| formula | functional | spin moment per Eu atom [μB] |
|---|---|---|
| orthorhombic EuF3 | HSE06+D3 | 5.88 |